Computed values

| Formula | Symmetry | Method | r2SCAN E_g w/o SOC [eV] |
|---|---|---|---|
| LaBSe3 | P21/c | DFT (r2SCAN) | 1.26 |
| Na2CaP2O7 | P-1 | DFT (r2SCAN) | 5.81 |